Zr3Cu2AuGa3Sn3 (P-1) was studied in MACE-MPA-0 (machine-learned potential), where its E_form equals -0.37 eV atom⁻¹.

Within r2SCAN+rVV10, SrMgTe2 (R-3m) is found to have a square root of the per-axis mean-square displacement (MSD) of Sr at 0 K of 0.045 Å, a square root of the per-axis mean-square displacement (MSD) of Mg at 0 K of 0.069 Å and a square root of the per-axis mean-square displacement (MSD) of Te at 0 K of 0.041 Å.

RbLiGeF6 (P312) was studied in DFT-r2SCAN, where its effective mass of electrons equals 0.68 m_0.

Within DFT-r2SCAN, Y4AsTe3 (Pm-3m) is found to have a minimum plasma energy over polarizations of 5.29 eV, an intermediate-to-maximum principal plasma frequency ratio of 1, a solar absorptance of a flat surface of 49 %, a visible light transmittance of a film 200 nm thick of 2 %, a −ε′/ε″ (555 nm) of 0.00 and a 555 nm reflectivity of 18 %.

Within DFT-r2SCAN, Ta3AlN (Cmcm) is found to have an incompressibility of 233 GPa.

Within r2SCAN+rVV10, a cubic ZnS (110)/orthorhombic BaZnOS (110) junction, coincidence cell 2 is found to have a work of separation W_sep of 0.774 J/m^2, a shortest interfacial contact distance of 1.96 Å and an interfacial dipole energy of 1.21 eV.

Within DFT-HSE06, Nb6RhPt (Pm-3) is found to have a calculated E_g of 0.00 eV.

Re6P13 (R-3) was studied in DFT-r2SCAN, where its density of states at the Fermi level equals 0.38 per eV per atom.